Computed values

Tm5TaN6 (C2/m) / r2SCAN+DMFT at 600 K, paramagnetic (remark: 4f moments left out; 4f levels left out) / mass enhancement m*/m from DFT+DMFT 1.03 / Sommerfeld coefficient γ per formula unit from DMFT 4.9 mJ/(mol K²) / instantaneous local moment from dynamical mean-field theory 1.481 Bohr magnetons / long-lived local magnetic moment (DMFT) 0.07 Bohr magnetons / DMFT spectral gap in the paramagnetic state 0.0 eV